Calculated properties

Crystal & Space group & Method & Result \\
\hline
BaTbAgS₃ & C2/m & HSE06 & conventional cell volume 597.4 Å³; number of formula units Z 4; volume per atom 24.89 Å³ \\
anti-ReO3 Cu₃N & - & GGA-PBEsol & conventional cell volume 53.40 Å³; number of formula units Z 1; volume per atom 13.35 Å³ \\
CuAl₆Ge₂ & P-62m & PET-OMAD-S (machine-learned potential) & conventional cell volume 147.5 Å³; number of atoms in the cell 9; volume per atom 16.39 Å³ \\
AgAl₃P₂Te₂ & P-4m2 & GGA-PBEsol & conventional cell volume (8 atoms) 198.4 Å³ \\
CaGa₂Se₄ & P-42m & PBEsol+D3(BJ) & conventional cell volume 191.6 Å³; number of formula units Z 1; volume per atom 27.37 Å³ \\
Y₂Zr₂O₇ & Ama2 & HSE06 & conventional cell volume 568.0 Å³; number of atoms in the cell 44 \\
RbYTe2 & P63/mmc & r²SCAN & conventional cell volume (8 atoms) 301.1 Å³ \\
CoNi₃ & C2/m & GGA-PBEsol & conventional cell volume 82.90 Å³; number of atoms in the cell 8 \\
Ti₃Te₂Se & R32 & r²SCAN & conventional cell volume (hexagonal axes, Z = 3) 358.4 Å³ \\
LiAu₄Al & C2/m & r²SCAN & conventional cell volume (Z = 2) 192.0 Å³ \\
AuSiAs & F-43m & r²SCAN & conventional cell volume (Z = 4) 237.7 Å³ \\
Ca₂GeS₄ & Pnma & r²SCAN & conventional cell volume 711.5 Å³; number of formula units Z 4 \\
zinc-blende AlAs & F-43m & PET-OMAD-S (machine-learned potential) & conventional cell volume 183.2 Å³; number of formula units Z 4 \\
CdMgV₂O₇ & C2 & GGA-PBEsol & conventional cell volume (Z = 2) 287.8 Å³ \\
C₇H₃Li₂NO₄ & C2/c & r2SCAN+rVV10 & conventional cell volume (136 atoms) 1409 Å³; volume per atom 10.36 Å³ \\
AgMo(PO₄)F₂ & P2₁2₁2₁ & r2SCAN+U & conventional cell volume (Z = 4) 483.5 Å³; volume per atom 13.43 Å³ \\
Zn₄Te₃S & P-43m & optB88-vdW & conventional cell volume 218.6 Å³; number of formula units Z 1; volume per atom 27.33 Å³ \\
K₂Na₂NpO₄ & C2/m & r²SCAN & conventional cell volume (Z = 2) 318.4 Å³ \\
Pd2B & Pnnm & vdW-DF-cx & conventional cell volume (6 atoms) 75.39 Å³ \\
MgTe & F-43m & PET-OMAD-S (machine-learned potential) & conventional cell volume 266.8 Å³; number of atoms in the cell 8 \\
Li₅Pd₆Pb₃ & Cm & r²SCAN & conventional cell volume 483.3 Å³; number of formula units Z 2 \\
La₂HgO₂S₂ & P4₂/nmc & HSE06 & conventional cell volume 289.9 Å³; number of atoms in the cell 14; volume per atom 20.71 Å³ \\
Nb₂O₅ & P2/m & GGA-PBEsol & conventional cell volume (Z = 1) 96.16 Å³ \\
ordered Na₀.₅Li₀.₅BaF₃ & Fm-3m & r2SCAN0 & conventional cell volume (40 atoms) 534.4 Å³ \\